DFT results

* Ba2NiGe2P5 (C2/m, monoclinic): r2SCAN mass per unit volume 4.45 g/cc, energy relative to competing phases 148 meV/atom, energy of cohesion 3.92 eV atom⁻¹, DOS at the Fermi level 0.17 per eV per atom
* Na2LiLaI6 (R3): r2SCAN+rVV10 occupation n_5d per La atom 1.7, occupation n_4f per La atom 0.2, centroid of the occupied La 4f PDOS (E_VBM = 0) -0.63 eV, occupation n_5p per I atom 5.5, centroid of the occupied I 5p PDOS (E_VBM = 0) -1.04 eV
* glassy O0.4545Si0.3636N0.1818, electrons trapped by the film itself, site-averaged: HSE06 (remark: this method missed its lab check in oxides; a learned potential made the glass; HSE06 spreads holes too much in silica) vertical charge transition level above the VBM, charge -1 to 0 1.94 eV, energy separation from the vertical -1 → 0 level up to the conduction band edge 3.51 eV, vertical charge transition level above the VBM, charge -2 to -1 2.16 eV, energy separation from the vertical -2 → -1 level up to the conduction band edge 3.21 eV
* Ag2Ti4O9 (C2/m), Ti vacancy, site 4i at 0.3 0 0.61, in equilibrium with the phases into which the crystal would decompose: r2SCAN with HSE06 band edges defect formation energy ΔH_D,q (q = -3, E_F = E_V) 4.36 eV, defect formation energy ΔH_D,q (q = -4, E_F = E_V) 5.78 eV
* gahnite (zinc aluminate), Al-site Si (Si_Al), growth conditions most conducive to defect formation: r2SCAN with HSE06 band edges defect formation energy ΔH_D,q (q = +1, E_F = E_V) -2.84 eV, defect formation energy ΔH_D,q (q = 0, E_F = E_V) 3.08 eV
* Sr3AsSb (Pmmn, orthorhombic): LDA E_form -1.12 eV atom⁻¹
* ordered ZrTe0.25Se0.75 (I4mm, tetragonal): PET-OMat-S (machine-learned potential) (remark: doubtful: it includes the strain energy of another functional's geometry) mixing energy relative to ZrTe and ZrSe in the P4/nmm structure 8.139 meV/atom
* Y3Zr3NbN8 (R-3m, rhombohedral): r2SCAN modulus of rigidity 143 GPa, Young modulus 347 GPa, Poisson's ratio (μ) 0.21, mass per unit volume 6.10 g/cc, modulus of hydrostatic compression 201 GPa, Ranganathan–Ostoja-Starzewski anisotropy index 0.03
* V4SiAs4 (P4/mmm, tetragonal): r2SCAN+rVV10 net magnetic moment μ 0.00 μB per atom
* AuAsO4 (C2/c, monoclinic), missing O atom (v_O), Wyckoff position 8f (0.18, 0.09, 0.78), chemical potentials set by the host's decomposition products: r2SCAN with HSE06 band edges (remark: further charges may be stable) E_form (E_F at midgap) 1.27 eV
* Rb2DyYTe4 (P2/m, monoclinic): r2SCAN+rVV10 V/N 36.7 Å³/atom
* HfTiPd6 (P63/mmc), interstitial Ne: r2SCAN binding energy of a single interstitial Ne atom -5.32 eV, effective volume of one added neon atom 19.7 Å^3, ΔM_tot of the cell on adding one Ne atom 0.00 Bohr magnetons